crystal & symmetry & system & theory & remark & result \\
\hline
Zn(NH3)2Cl & C2/c, No. 15 & - & r2SCAN+rVV10 & - & partial DOS of Zn 3d states at EF per eV and Zn atom 0.006; partial DOS of N 2p states at EF per eV and N atom 0.022; partial DOS of H 1s states at EF per eV and H atom 0.00; partial DOS of Cl 3p states at EF per eV and Cl atom 0.006 \\
ZrNb5 & Cmmm, No. 65 & - & DFT (r2SCAN) & - & average Bader volume of Zr 16.1 Å³; average Bader volume of Nb 19.3 Å³ \\
YBi2Cu2O4S2 & I4/mmm, No. 139 & - & r2SCAN+rVV10 & - & formation energy per atom -1.6 eV/atom \\
magnetite (Fe3O4) & Fd-3m, No. 227 & +3% strain along the [001] axis, no transverse cell relaxation & SevenNet-0 (machine-learned potential) & - & lowest optical phonon frequency at Γ (imaginary shown as negative) -456.1 cm^-1 \\
chalcopyrite CuGaS2 & - & temperature: 300, mass of: Ga, mass: 27.0 & Boltzmann equation in r2SCAN, with Ga's mass set to 27 & - & orientation-averaged phonon thermal conductivity at room temperature from the Boltzmann transport equation using r²SCAN and a modified mass for one element 7.74 W/mK; r2SCAN Boltzmann-transport lattice thermal conductivity κl along the best-conducting direction at room temperature after mass substitution on one element 8.32 W/mK; r2SCAN BTE phonon thermal conductivity κph in the direction of poorest heat conduction at room temperature, with one element assigned a different mass 7.45 W/mK; lattice thermal conductivity anisotropy κ_max/κ_min at room temperature with one element's mass changed (BTE, r2SCAN) 1.12; isotopically pure average lattice thermal conductivity at room temperature (r2SCAN, BTE, one element's mass changed) 7.77 W/mK; average phonon linewidth-to-frequency ratio at room temperature from the r2SCAN Boltzmann transport equation with the mass of one element modified 2.31 % \\
K2TlAsF6 & P1 & - & DFT (r2SCAN) & - & E_hull 63 meV per atom; cohesive energy 3.66 eV/atom; D_calc 4.11 g/cm³; formation energy with SOC -2.452 eV/atom \\
Mg2CdO3 & P-3m1 & (10-12) surface, ending in Mg2CdO3 over Mg2CdO3 & DFT (r2SCAN) & - & surface energy 0.9 J m-2 \\
CrHfSnO6 & P-31c, No. 163 & - & r2SCAN+U & - & formation energy per atom -2.5 eV/atom \\
NbMoB & Cmcm, No. 63 & - & DFT (r2SCAN) & - & Nb-site Vzz 2.03 ×10²¹ V/m²; Nb quadrupolar asymmetry parameter ηQ 0.15; absolute value of the nuclear quadrupole coupling constant of niobium 15.7 MHz; maximum niobium nuclear quadrupole resonance (NQR) frequency 2.62 MHz; Mo-site Vzz 1.74 ×10²¹ V/m²; Mo quadrupolar asymmetry parameter ηQ 0.13 \\
a-Zr79Si21 & - & - & DFT (r2SCAN) & a learned potential made the glass; this method failed its lab check & total thermal conductivity at 100 K 1.80 W/mK; total thermal conductivity at 150 K 2.53 W/mK; total thermal conductivity at 200 K 3.24 W/mK; total thermal conductivity at 250 K 3.94 W/mK; total thermal conductivity at 400 K 6.05 W/mK; total thermal conductivity at 500 K 7.48 W/mK \\
Ba2ZnRhO6 & Fm-3m, No. 225 & at a temperature of 600 K & DFT (r2SCAN) & - & lattice thermal conductivity 2.2 W/mK; isotope-pure lattice thermal conductivity (LTC) 2.2 W/mK; phonon thermal conductivity κph in grains of size 100 nm 1.9 W/mK; phononic thermal diffusivity 0.72 mm²/s; CV per unit volume 3.01 MJ/(m³ K); heat-capacity-weighted mean anharmonic linewidth relative to frequency (%) 6.9 \\
CsLiUTe3 & Cmcm, No. 63 & - & r2SCAN+rVV10 & - & local magnetic moment on U 2.15 μ_B \\